Calculated properties

DFT-r2SCAN run on Zr4CoGa3 [Pmm2] finished: unit cell volume (8 atoms) = 147.9 Å³, volume per atom = 18.49 Å³
PET-MAD-S 1.6 (machine-learned potential) run on CuNaSe [P4/nmm] finished: unit cell volume (Z = 2) = 111.5 Å³
Stillinger-Weber (force field) run on HgTe5Zn4 [I-4m2] finished: unit cell volume = 587.7 Å³, number of formula units Z = 2
optB88-vdW run on Ge2SbScSe5 [P3m1] finished: unit cell volume = 239.4 Å³, number of atoms in the cell = 9
r2SCAN+D3(BJ) run on I2Sr2Te [P-3m1] finished: unit cell volume = 211.2 Å³, number of formula units Z = 1
r2SCAN+rVV10 run on Sc3SiTe2 [C2/m] finished: unit cell volume (24 atoms) = 567.6 Å³
DFT-PBE run on WP2 [C2/m] finished: unit cell volume = 178.0 Å³, number of atoms in the cell = 12, volume per atom = 14.83 Å³
AM05 run on CNa6Te [R-3m] finished: unit cell volume (hexagonal axes) = 657.8 Å³, number of formula units Z = 3, volume per atom = 27.41 Å³
DFT-PBE run on SSe2Ta6Zr [P4/nmm] finished: unit cell volume (20 atoms) = 397.8 Å³
MACE-MPA-0 (machine-learned potential) run on AgZnCdTlS4 [I-4] finished: unit cell volume = 394.0 Å³, number of atoms in the cell = 16
DFT-r2SCAN run on MnP2SrTc [I-4m2] finished: unit cell volume = 185.9 Å³, number of formula units Z = 2
DFT-r2SCAN run on AsBSi2 [R3m] finished: unit cell volume (hexagonal axes, Z = 3) = 203.2 Å³, volume per atom = 16.93 Å³
DFT-HSE06 run on Al5As3Bi3In [P3m1] finished: unit cell volume = 337.7 Å³, number of formula units Z = 1
DFT-r2SCAN run on InAl6P2As5 [Imm2] finished: unit cell volume = 640.4 Å³, number of atoms in the cell = 28, volume per atom = 22.87 Å³
PET-OMAD-S (machine-learned potential) run on C2NTaZr2 [P3m1] finished: unit cell volume (Z = 1) = 70.94 Å³, volume per atom = 11.82 Å³
EAM (force field) run on beta-Co finished: unit cell volume (4 atoms) = 44.70 Å³
DFT-r2SCAN run on Al9CaPd2 [I41/amd] finished: unit cell volume = 818.4 Å³, number of formula units Z = 4
DFT-HSE06 run on Mg6O30RhSbSn10 [Cm] finished: unit cell volume = 1229 Å³, number of atoms in the cell = 96
DFT (LDA) run on Ca4Ru [Pm-3m] finished: unit cell volume (5 atoms) = 155.2 Å³
DFT-PBE run on ZnBi2O6 [P42/mnm] finished: unit cell volume (18 atoms) = 242.4 Å³
r2SCAN+rVV10 run on SrAtF [P4/nmm] finished: unit cell volume (Z = 2) = 168.7 Å³, volume per atom = 28.12 Å³
PET-MAD-S 1.6+D3(BJ) (machine-learned potential) run on GaIn3Se4Te4 [P1] finished: unit cell volume (12 atoms) = 355.3 Å³, volume per atom = 29.61 Å³
BLYP run on WTiSi2C4 [P3m1] finished: unit cell volume (8 atoms) = 97.72 Å³
PBEsol+D3(BJ) run on CsMg4As3 [P4/mmm] finished: unit cell volume = 199.0 Å³, number of formula units Z = 1
DFT-r2SCAN run on O6PbSr2U [Fm-3m] finished: unit cell volume = 696.4 Å³, number of formula units Z = 4, volume per atom = 17.41 Å³
DFT (LDA) run on Br3ClLi4 [Pm-3m] finished: unit cell volume = 144.2 Å³, number of formula units Z = 1
HSEsol run on Al2MnTa [P4/mmm] (remark: doubtful: it relaxed to a cell whose proportions differ from the given one's by over 8%) finished: unit cell volume = 61.53 Å³, number of formula units Z = 1
DFT-PBEsol run on Mn5Ru [Cmmm] (remark: doubtful) finished: unit cell volume = 136.3 Å³, number of atoms in the cell = 12
DFT-r2SCAN run on Sr3N2 [R-3c] finished: unit cell volume (hexagonal axes, Z = 6) = 675.9 Å³
DFT-r2SCAN run on AlN3Sc2 [Pmmm] finished: unit cell volume (12 atoms) = 126.1 Å³
DFT-PBEsol run on B4In2PSb5 [Cm] finished: unit cell volume = 511.1 Å³, number of formula units Z = 2, volume per atom = 21.30 Å³
PBE+U run on NaO10V4 [C2/m] finished: unit cell volume (30 atoms) = 402.3 Å³, volume per atom = 13.41 Å³